formula, symmetry, case, observed, method, longitudinal speed of sound in a polycrystal [km/s], transverse speed of sound in a polycrystal [km/s], elastic Debye temperature [K]
rocksalt BaS, "Fm-3m, cubic", at 1.5 GPa, -, PET-OMAD-S (machine-learned potential), 4.244, 2.346, 248.0
rocksalt MgS, "Fm-3m, cubic", at 15 GPa, -, PET-OMAD-S (machine-learned potential), 9.352, 5.199, 698.6
cubic BN, "F-43m, cubic", +1.2% uniaxial strain along [001], "unstrained BN (zincblende, F-43m): longitudinal speed of sound = 16420 m/s (orientational average, from measured elastic moduli), transverse speed of sound = 10780 m/s (orientational average, from measured elastic moduli), Debye temperature = 1700 K (derived from infrared spectrum, infrared spectroscopy)", DFT-PBEsol, 15.94, 10.48, 1890
tetragonal ordered Mg0.5Hg0.5S, "P-4m2, tetragonal", +1% biaxial strain in the (001) plane, -, DFT-PBEsol, 3.970, 1.823, 212.1
cubic VW3, "Fm-3m, cubic", -, -, DFT-PBEsol, 5.296, 2.773, 374.3